{"compound": "RbZnIF2", "space_group": "#63", "method": "r2SCAN+rVV10", "minimum Zn–F interatomic distance [Å]": 2.01, "minimum Zn–I interatomic distance [Å]": 2.58, "minimum Rb–F interatomic distance [Å]": 2.89}
{"compound": "CaMgHgF6", "space_group": "P42nm", "method": "r2SCAN", "effective mass of conduction electrons within the a–b plane [m₀]": 0.71, "me* along c [m₀]": 0.72}
{"compound": "ordered Ga0.25Al0.75N", "space_group": "#31", "method": "r2SCAN", "conduction band edge slope dE_c/dT at 300 K with fixed lattice parameters [meV/K]": -0.20, "fixed-lattice zero-point renormalisation of the conduction band edge [meV]": -151, "conduction band edge shift at 300 K (fixed lattice) [meV]": -180}
{"compound": "CdTe", "system": "N-for-Te substitution (N_{Te})", "method": "HSE06", "acceptor ionization energy (0/-1) [eV]": 0.07, "charge-state transition level (0/-1) under the CBM [eV]": 1.50, "experiment": "CdTe (F-43m): defect level above the valence band 56 meV (for N, shallow acceptor, Te site), defect level above the valence band 57 meV (for N, acceptor, Te site, hole concentration 2.75e17 cm-3, C-V and photoluminescence)"}
{"compound": "Mg6Se5S", "space_group": "#12", "system": "(131) surface plane, outermost layer Mg6Se5S, subsurface Mg6Se5S", "method": "r2SCAN", "surface LUMO depth below the bulk conduction band minimum [eV]": 0.12, "directionally averaged tensile surface stress [N/m]": 1.5}
{"compound": "SbSeS5", "space_group": "#1", "method": "r2SCAN+rVV10", "elastic shear modulus [GPa]": 4.7, "tensile modulus [GPa]": 12.0, "Poisson's ratio ν": 0.28, "ρ_calc [g/cm³]": 3.03, "hydrostatic bulk modulus [GPa]": 8.9, "universal anisotropy index A^U": 3.9}
{"compound": "Cs2CrRhS4", "space_group": "C2/c", "method": "r2SCAN+rVV10", "distance to the convex hull [meV per atom]": 105, "cohesive energy of the solid [eV/atom]": 3.90, "ρ_calc [g/cm³]": 4.14}
{"compound": "Ti5AlSn2", "space_group": "#140", "system": "(101) surface plane, thickness t = 11.5 Å", "method": "r2SCAN", "surface energy per unit area [J/m²]": 1.77}
{"compound": "Te3SeO8", "space_group": "#5", "system": "under 8 GPa", "method": "r2SCAN", "lowest Γ-point phonon frequency excluding acoustic modes (imaginary reported as negative) [1/cm]": 66.71}
{"compound": "Fe5Ni6Cu", "space_group": "Cmmm", "method": "r2SCAN", "Cu-site Vzz [×10²¹ V/m²]": 0.40, "asymmetry parameter of the electric field gradient at Cu": 0.25, "modulus of the copper nuclear quadrupole coupling e²Qq/h [MHz]": 2.15, "highest nuclear quadrupole resonance frequency of copper [MHz]": 1.09}
{"compound": "tetragonal WSi2(110)/cubic K2PdCl6(111)", "method": "r2SCAN+rVV10", "remark": "this method failed a lab check: work of separation", "work of separation per unit area [J/m²]": 1.28}
{"compound": "Ca3InP3", "space_group": "Pnma", "system": "electrons", "method": "HSE06 with spin–orbit coupling", "S (300 K, doping 1e+18 cm⁻³) [μV/K]": -417, "S (300 K, doping 1e+19 cm⁻³) [μV/K]": -226, "S (300 K, doping 1e+20 cm⁻³) [μV/K]": -84}
{"compound": "Ba2Sc2O5", "space_group": "Pnma", "method": "r2SCAN", "distance to the convex hull [meV per atom]": 33, "cohesive energy of the solid [eV/atom]": 6.33, "ρ_calc [g/cm³]": 5.03}
{"compound": "La3Rh2Pt2Ge4", "space_group": "Immm", "method": "r2SCAN", "L* (CIELAB colour)": 70, "redness (a*)": 3, "colour coordinate b*": -1, "CIE 1976 a,b chroma": 3}
{"compound": "SmMnSi", "space_group": "#129", "system": "(103) surface plane, outermost layer Si, subsurface Sm, Mn and Si", "method": "r2SCAN", "remark": "4f moments left out", "local magnetic moment of the topmost Mn atoms [μ_B]": 3.66}
{"compound": "CoCuAl", "space_group": "#107", "system": "under uniaxial strain of -3.6% in the [110] direction", "method": "PET-OMat-S (machine-learned potential)", "average volume per atom [Å^3/atom]": 11.8}
{"compound": "Fr2CuSb", "space_group": "#63", "method": "r2SCAN+rVV10", "theoretical smallest direct gap [eV]": 1.14, "theoretical SOC-corrected band gap [eV]": 1.15, "theoretical spin-orbit-corrected direct band-gap energy [eV]": 1.15}
{"compound": "amorphous La0.6Al0.4O0.91N0.39 on 4H-SiC", "method": "r2SCAN with hybrid band edges", "remark": "a learned potential made the glass; this method failed a lab check: barrier for electrons", "electron barrier height [eV]": 0.247}
{"compound": "Sc2MgZr3", "space_group": "Cmcm", "method": "r2SCAN", "net magnetization [Bohr magnetons per atom]": 0.25}
{"compound": "Zn2CrTa2O8", "space_group": "P-1", "method": "r2SCAN+U", "net magnetization [Bohr magnetons per atom]": 0.00}
{"compound": "AuRhSnS3", "space_group": "Cmcm", "method": "r2SCAN", "Bader partial charge averaged over Au sites [e]": -0.14, "Bader partial charge averaged over Rh sites [e]": 0.63, "Bader partial charge averaged over Sn sites [e]": 1.26, "Bader partial charge averaged over S sites [e]": -0.58}
{"compound": "ZrTi2V", "space_group": "#123", "method": "r2SCAN", "imaginary part of the interband dielectric function at 3 eV": 19, "imaginary part of the interband dielectric function at 5 eV": 7.4}
{"compound": "Ti5Ni4Zn", "space_group": "#123", "method": "r2SCAN", "minimum Ti–Ni interatomic distance [Å]": 2.50, "minimum Ti–Zn interatomic distance [Å]": 2.78}
{"compound": "Ti2Si", "space_group": "I4/mcm", "system": "(100) surface, 12.2 Å film", "method": "PBEsol", "E_vac − EF [eV]": 3.08}